1. monoclinic indium monoselenide: PBE+D3(BJ) unit cell volume 207.3 Å³, number of formula units Z 4
2. Hg₃Eu (#194): r2SCAN meta-GGA unit cell volume 211.2 Å³, number of atoms in the cell 8
3. BeCd2Te3 (Cmc21): DFT (PBEsol) unit cell volume 707.8 Å³, number of formula units Z 4
4. brüggenite (Ca(IO₃)₂·H₂O): r2SCAN meta-GGA unit cell volume 636.5 Å³, number of formula units Z 4